Calculations on ZnK₂I₂Br₂ [Ama2] with r2SCAN+rVV10 yield a hull distance of 0.0 meV atom⁻¹, an atomization energy per atom of 2.78 eV/atom, a crystallographic density D_x of 3.71 g cm⁻³ and a ΔE_f with SOC of -1.431 eV/atom.
Calculations on Bi₂In₂Ba₂Sb [C2/m] with r2SCAN+rVV10 yield a Sb 5p-band center vs. E_F (occupied states) of -1.83 eV.
Calculations on Cr₇BiBa₈F₄₀ [P1] with r2SCAN+U yield an incompressibility of 49 GPa.
With r²SCAN, we obtain for chromium nitride (CrN) [Cmcm] a maximum integrated spin magnetization within an atomic sphere of 2.19 μB and an energy by which the best altermagnetic configuration is favored over the best non-altermagnetic one of -214 meV per magnetic atom. Experimentally, CrN (phase not stated) has an ordered moment of 2.4 μB (for Cr, 77 K).
Calculations on Hf3Pd2N [Cmmm] with r²SCAN yield a DOS at E_F with SOC of 0.64 per eV per atom.
Calculations on GaFeCr₂N [P4/mmm] with r²SCAN (remark: metallic, and in good metals electrons carry most of the heat) yield a B/G of 1.86, a P-wave velocity V_P of 5.78 km s⁻¹, a transverse elastic wave velocity v_t of 3.24 km s⁻¹, an average sound velocity of 3.60 km s⁻¹, a Debye characteristic temperature of 468 K and a minimal lattice thermal conductivity (k_min) of 1.3 W m-1 K-1.
Calculations on Al₂Y₆N [Fm3̄m] with r²SCAN yield a bare intraband plasma frequency ħω_p of 2.68 eV, a lowest bulk plasmon energy of 12.85 eV, a localized surface plasmon resonance quality factor −ε_1/ε_2 at 633 nm of 0.25, a solar absorptance of an opaque sample of 46 %, a light transmittance τ_v of a 10 nm layer of 31 % and an average interband ε₂ between 800 and 2500 nm of 31.
With r2SCAN+rVV10, we obtain for palladium dioxide (PdO₂) [P6₃mc] (T/K = 600) a median free path ℓ of the phonons that carry heat of 93 nm, a median group velocity v_g of the heat carriers of 4.5 km s⁻¹ and a median τ of heat-carrying phonons of 14 ps.
With r²SCAN, we obtain for a dilute Si solute in Yb5Pb3 [P63/mcm] (remark: it replaces Pb) an enthalpy of solution at saturation of 0.52 eV and a solute misfit volume of -15.8 Å³ per solute atom.
Calculations on Tl2MnSiTe4 [I-42m] with r2SCAN+rVV10 yield an atomic volume of 31.0 Å³/atom.
Calculations on HfNiAs [P-6m2] with r²SCAN yield a formation energy of -0.84 eV/atom.
With r2SCAN+rVV10 and r2SCAN, we obtain for Cd₃TeS₂ [Fdd2] a conduction-band Fröhlich electron–phonon coupling constant of 0.431, a polaron binding energy for electrons of 13 meV, an electron effective mass including polaronic renormalisation of 0.13 m_0, a Fröhlich electron-phonon coupling parameter for holes of 0.961, a hole polaron binding energy of 30 meV and an effective LO phonon energy ħω_LO of 31 meV.